Calculated properties

Calculations on Sc₄CdPb (space group No. 187) with PBEsol yield a volume of the unit cell of 134.5 Å³ and a number of formula units Z of 1.